Calculated properties

## Tl2TiI4Cl2 (space group C2/m)
HSE results
calculated VBM–CBM gap: 1.74 eV